Calculations on CaYIr6B4 (Pmmm) with r2SCAN yield an E<sub>hull</sub> of 19 meV per atom, a cohesive energy per atom of 6.84 eV/atom, a density of states at the Fermi energy of 0.24 per eV per atom, a bare electronic specific heat coefficient γ of 6.7 mJ/(mol K²), a D<sub>calc</sub> of 13.81 g/cm3 and an energy of formation including the spin-orbit interaction of -0.678 eV/atom.
Calculations on Y2RhIn8 (P4/mmm) with r2SCAN yield an E<sub>hull</sub> of 0.0 meV per atom, a cohesive energy per atom of 3.53 eV/atom, a density of states at the Fermi energy of 0.36 per eV per atom, a bare electronic specific heat coefficient γ of 9.3 mJ/(mol K²) and a D<sub>calc</sub> of 7.73 g/cm3.
With r2SCAN, we obtain for orthorhombic TaNbW<sub>14</sub> (Cmmm, #65) an E<sub>hull</sub> of 3 meV per atom, a cohesive energy per atom of 7.91 eV/atom, a density of states at the Fermi energy of 0.35 per eV per atom, a bare electronic specific heat coefficient γ of 13.3 mJ/(mol K²), a D<sub>calc</sub> of 18.34 g/cm3 and an energy of formation including the spin-orbit interaction of -0.043 eV/atom.
With r2SCAN, we obtain for tetragonal BaCaLa<sub>2</sub> (P4mm, #99) an E<sub>hull</sub> of 59 meV per atom, a cohesive energy per atom of 2.94 eV/atom, a density of states at the Fermi energy of 1.15 per eV per atom, a bare electronic specific heat coefficient γ of 10.84 mJ/(mol K²) and a D<sub>calc</sub> of 4.21 g/cm3.
Calculations on Ca2Pd2AgIn5 (P4/mbm) with r2SCAN yield an E<sub>hull</sub> of 78 meV per atom, a cohesive energy per atom of 3.24 eV/atom, a density of states at the Fermi energy of 0.42 per eV per atom, a bare electronic specific heat coefficient γ of 10.0 mJ/(mol K²) and a D<sub>calc</sub> of 7.23 g/cm3.
Calculations on cubic CrMnCoSi (F-43m, #216) with r2SCAN yield an E<sub>hull</sub> of 13 meV per atom, a cohesive energy per atom of 4.37 eV/atom, a density of states at the Fermi energy of 0.31 per eV per atom, a bare electronic specific heat coefficient γ of 2.88 mJ/(mol K²) and a D<sub>calc</sub> of 6.88 g/cm3.
Calculations on MgHfZrPd (P4mm) with r2SCAN yield an E<sub>hull</sub> of 0.0 meV per atom, a cohesive energy per atom of 4.87 eV/atom, a density of states at the Fermi energy of 0.52 per eV per atom, a bare electronic specific heat coefficient γ of 4.88 mJ/(mol K²), a D<sub>calc</sub> of 8.34 g/cm3 and an energy of formation including the spin-orbit interaction of -0.407 eV/atom.
With r2SCAN, we obtain for hexagonal Zr<sub>4</sub>In<sub>3</sub> (P6/mmm, #191) an E<sub>hull</sub> of 15 meV per atom, a cohesive energy per atom of 4.66 eV/atom, a density of states at the Fermi energy of 0.35 per eV per atom, a bare electronic specific heat coefficient γ of 5.81 mJ/(mol K²) and a D<sub>calc</sub> of 7.59 g/cm3.
Calculations on tetragonal BaScMgBi<sub>2</sub> (I-4m2, #119) with r2SCAN+rVV10 yield an E<sub>hull</sub> of 67 meV per atom, a cohesive energy per atom of 3.46 eV/atom, a density of states at the Fermi energy of 0.49 per eV per atom, a bare electronic specific heat coefficient γ of 5.75 mJ/(mol K²), a D<sub>calc</sub> of 6.49 g/cm3 and an energy of formation including the spin-orbit interaction of -0.770 eV/atom.
With r2SCAN, we obtain for hexagonal MgFe<sub>6</sub>Sn<sub>6</sub> (P6/mmm, #191) an E<sub>hull</sub> of 97 meV per atom, a cohesive energy per atom of 3.72 eV/atom, a density of states at the Fermi energy of 0.22 per eV per atom, a bare electronic specific heat coefficient γ of 6.6 mJ/(mol K²), a D<sub>calc</sub> of 7.97 g/cm3 and an energy of formation including the spin-orbit interaction of 0.068 eV/atom.
With r2SCAN, we obtain for Hf<sub>3</sub>InC<sub>2</sub> MAX phase an E<sub>hull</sub> of 0.0 meV per atom, a cohesive energy per atom of 7.05 eV/atom, a density of states at the Fermi energy of 0.23 per eV per atom, a bare electronic specific heat coefficient γ of 3.30 mJ/(mol K²), a D<sub>calc</sub> of 11.74 g/cm3 and an energy of formation including the spin-orbit interaction of -0.937 eV/atom.
With r2SCAN, we obtain for monoclinic Y<sub>2</sub>PdPt (P2<sub>1</sub>/m, #11) an E<sub>hull</sub> of 0.0 meV per atom, a cohesive energy per atom of 5.65 eV/atom, a density of states at the Fermi energy of 0.65 per eV per atom, a bare electronic specific heat coefficient γ of 6.12 mJ/(mol K²), a D<sub>calc</sub> of 8.97 g/cm3 and an energy of formation including the spin-orbit interaction of -1.128 eV/atom.
With r2SCAN, we obtain for TiMnRuAl (F-43m) an E<sub>hull</sub> of 16 meV per atom, a cohesive energy per atom of 5.03 eV/atom, a density of states at the Fermi energy of 0.48 per eV per atom, a bare electronic specific heat coefficient γ of 4.52 mJ/(mol K²) and a D<sub>calc</sub> of 6.86 g/cm3.
With r2SCAN, we obtain for orthorhombic Pd<sub>2</sub>InSn (Imma, #74) an E<sub>hull</sub> of 69 meV per atom, a cohesive energy per atom of 3.93 eV/atom, a density of states at the Fermi energy of 0.28 per eV per atom, a bare electronic specific heat coefficient γ of 2.60 mJ/(mol K²), a D<sub>calc</sub> of 9.91 g/cm3 and an energy of formation including the spin-orbit interaction of -0.464 eV/atom.
Calculations on tetragonal TaPt<sub>9</sub>Cu<sub>2</sub> (P4/mmm, #123) with r2SCAN yield an E<sub>hull</sub> of 26 meV per atom, a cohesive energy per atom of 5.93 eV/atom, a density of states at the Fermi energy of 1.06 per eV per atom, a bare electronic specific heat coefficient γ of 29.9 mJ/(mol K²), a D<sub>calc</sub> of 19.26 g/cm3 and an energy of formation including the spin-orbit interaction of -0.345 eV/atom.
With r2SCAN, we obtain for cubic YPdCuSn (F-43m, #216) an E<sub>hull</sub> of 105 meV per atom, a cohesive energy per atom of 4.48 eV/atom, a density of states at the Fermi energy of 0.32 per eV per atom, a bare electronic specific heat coefficient γ of 3.00 mJ/(mol K²), a D<sub>calc</sub> of 8.40 g/cm3 and an energy of formation including the spin-orbit interaction of -0.633 eV/atom.
Calculations on orthorhombic MoFeSi (Pnma, #62) with r2SCAN yield an E<sub>hull</sub> of 31 meV per atom, a cohesive energy per atom of 5.29 eV/atom, a density of states at the Fermi energy of 0.52 per eV per atom, a bare electronic specific heat coefficient γ of 3.66 mJ/(mol K²) and a D<sub>calc</sub> of 7.63 g/cm3.
With r2SCAN+rVV10, we obtain for PbZr4S8 (R-3m) an E<sub>hull</sub> of 39 meV per atom, a cohesive energy per atom of 5.60 eV/atom, a density of states at the Fermi energy of 0.40 per eV per atom, a bare electronic specific heat coefficient γ of 12.2 mJ/(mol K²), a D<sub>calc</sub> of 4.30 g/cm3 and an energy of formation including the spin-orbit interaction of -1.608 eV/atom.
Calculations on orthorhombic SrCu<sub>2</sub>SeS (Cmcm, #63) with r2SCAN yield an E<sub>hull</sub> of 71 meV per atom, a cohesive energy per atom of 4.03 eV/atom, a density of states at the Fermi energy of 0.011 per eV per atom, a bare electronic specific heat coefficient γ of 0.15 mJ/(mol K²) and a D<sub>calc</sub> of 5.58 g/cm3.
Calculations on tetragonal ScHf<sub>2</sub>Si<sub>2</sub> (P4/mbm, #127) with r2SCAN yield an E<sub>hull</sub> of 54 meV per atom, a cohesive energy per atom of 6.00 eV/atom, a density of states at the Fermi energy of 0.64 per eV per atom, a bare electronic specific heat coefficient γ of 7.55 mJ/(mol K²), a D<sub>calc</sub> of 8.36 g/cm3 and an energy of formation including the spin-orbit interaction of -0.784 eV/atom.
Calculations on tetragonal SrIn<sub>6</sub> (P4/nbm, #125) with r2SCAN yield an E<sub>hull</sub> of 0.0 meV per atom, a cohesive energy per atom of 2.61 eV/atom, a density of states at the Fermi energy of 0.35 per eV per atom, a bare electronic specific heat coefficient γ of 5.81 mJ/(mol K²) and a D<sub>calc</sub> of 6.50 g/cm3.
Calculations on Cs2YbCuCl6 (Fm-3m) with r2SCAN+rVV10 yield an E<sub>hull</sub> of 0.0 meV per atom, a cohesive energy per atom of 3.71 eV/atom, a density of states at the Fermi energy of 0.55 per eV per atom, a bare electronic specific heat coefficient γ of 12.9 mJ/(mol K²), a D<sub>calc</sub> of 4.40 g/cm3 and an energy of formation including the spin-orbit interaction of -2.137 eV/atom.
Calculations on Na2CaUTe4 (P2/m) with r2SCAN+rVV10 yield an E<sub>hull</sub> of 10 meV per atom, a cohesive energy per atom of 3.88 eV/atom, a density of states at the Fermi energy of 0.27 per eV per atom, a bare electronic specific heat coefficient γ of 5.12 mJ/(mol K²), a D<sub>calc</sub> of 5.43 g/cm3 and an energy of formation including the spin-orbit interaction of -1.312 eV/atom.
With r2SCAN, we obtain for MgRhCu4 (F-43m) an E<sub>hull</sub> of 72 meV per atom, a cohesive energy per atom of 3.87 eV/atom, a density of states at the Fermi energy of 0.42 per eV per atom, a bare electronic specific heat coefficient γ of 5.88 mJ/(mol K²) and a D<sub>calc</sub> of 8.19 g/cm3.